DFT (r2SCAN) predicts that ScZn2Ge2 [P-3m1] has a unit cell volume (Z = 1) of 92.80 Å³ and a volume per atom of 18.56 Å³.

PET-MAD-S 1.6 (machine-learned potential) predicts that ordered CdSe₀.₅Te₀.₅ [P-6m2, hexagonal] has a unit cell volume (4 atoms) of 103.3 Å³.

PET-OMat-S (machine-learned potential) predicts that Fe₂SbTe [P-6m2, hexagonal] has a unit-cell volume (Z = 1) of 72.76 Å³ and a volume per atom of 18.19 Å³.

DFT (r2SCAN) predicts that Fe₆Ga₂C [P4/mmm, tetragonal] has a unit cell volume of 103.8 Å³ and a number of formula units Z of 1.

r2SCAN+rVV10 predicts that C₂₄H₁₆CuF₆O₄ [P-1, triclinic] has a volume of the conventional unit cell of 491.1 Å³ and a number of atoms in the cell of 51.

DFT (r2SCAN) predicts that YMgRh₂IrZn [Cm, monoclinic] has a unit-cell volume (Z = 2) of 200.9 Å³.

DFT (r2SCAN) gives CaSiAs₂ [I-42d, tetragonal] a conventional cell volume (Z = 4) of 386.2 Å³ and a volume per atom of 24.14 Å³.

r2SCAN+rVV10 predicts that RbK₂As₇ [P-1, triclinic] has a volume of the conventional unit cell (Z = 2) of 651.6 Å³.

hybrid DFT (HSE06) predicts that CuAgAl₂O₄ [I-4, tetragonal] has a volume of the unit cell of 190.7 Å³ and a number of atoms in the cell of 16.

PET-OMat-S (machine-learned potential) gives Mn₃Ni [Pm-3n, cubic] a volume of the conventional unit cell (8 atoms) of 86.73 Å³.

PET-OMat-S (machine-learned potential) predicts that NbPdGa [Fmm2, orthorhombic] has a cell volume of 190.9 Å³ and a number of atoms in the cell of 12.

r2SCAN+rVV10 gives PrYNBr₃ [C2/m, monoclinic] a unit cell volume (24 atoms) of 650.4 Å³.

DFT (r2SCAN) predicts that Pb₃O₄ [Pbam, orthorhombic] has a volume of the conventional unit cell of 238.6 Å³ and a number of atoms in the cell of 14.

hybrid DFT (HSE06) gives D022 TaAl₃ a unit cell volume of 125.4 Å³ and a number of formula units Z of 2.

DFT (PBEsol) predicts that AuTlTe2 [I-42d] has a cell volume V (16 atoms) of 538.1 Å³.

PET-OMAD-S (machine-learned potential) predicts that hcp Sr [P63/mmc] has a volume of the unit cell (2 atoms) of 104.2 Å³.

hybrid DFT (HSE06) predicts that WTi2O6 [C2] (remark: doubtful) has a unit cell volume (Z = 2) of 372.0 Å³.

B3LYP predicts that Au₁₇Al₁₈S₃₆Br [P-6m2, hexagonal] has a cell volume V (72 atoms) of 1471 Å³ and a volume per atom of 20.43 Å³.

DFT (PBEsol) predicts that VOTe [Pmn2₁, orthorhombic] has a volume of the conventional unit cell of 100.5 Å³ and a number of formula units Z of 2.

DFT (PBEsol) predicts that Cd₃SbAs [Cmme, orthorhombic] has a unit cell volume (Z = 4) of 548.6 Å³.

rev-vdW-DF2 gives Ta₃TeI₃Br₄ [P3m1, trigonal] a volume of the unit cell of 321.3 Å³ and a number of atoms in the cell of 11.

r2SCAN+D3(BJ) predicts that TaPt₂Se₂S₃Te [Cm, monoclinic] has a volume of the conventional unit cell (Z = 2) of 383.6 Å³.

N12 predicts that ordered Zn₀.₆Hg₀.₄Te [R3m, rhombohedral] has a unit cell volume (hexagonal axes) of 929.4 Å³ and a number of atoms in the cell of 30.

HISS gives In₃BP₄ [R3m, rhombohedral] a cell volume V (hexagonal axes, 24 atoms) of 522.5 Å³ and a volume per atom of 21.77 Å³.

GFN1-xTB (tight binding) gives MoSSe [P3m1, trigonal] (remark: doubtful: it relaxed to a cell whose proportions differ from the given one's by over 8%) a unit cell volume of 228.0 Å³ and a number of atoms in the cell of 12.

MACE-MPA-0 (machine-learned potential) predicts that UPd₂Ge₂ [I4/mmm, tetragonal] has a unit cell volume (Z = 2) of 184.1 Å³.

DFT (PBEsol) gives Ti₃MoC₄ [C2/m, monoclinic] a unit-cell volume (Z = 2) of 158.4 Å³ and a volume per atom of 9.900 Å³.

DFT (r2SCAN) gives InTaO₃ [Fd-3m, cubic] a volume of the unit cell (80 atoms) of 1185 Å³.

DFT (PBEsol) gives V₂Ta₂Mo₃ [C2/m, monoclinic] a unit cell volume (Z = 2) of 214.2 Å³.

DFT (r2SCAN) predicts that Au₂LiPO₄ [I-4, tetragonal] has a unit cell volume of 198.6 Å³ and a number of atoms in the cell of 16.

DFT (r2SCAN) gives NiPdHg₄ [P4/mmm, tetragonal] a cell volume V of 125.1 Å³ and a number of formula units Z of 1.

vdW-DF-C09 predicts that Ir₄CuAuZn₆ [C2/m, monoclinic] has a unit cell volume (Z = 2) of 327.6 Å³ and a volume per atom of 13.65 Å³.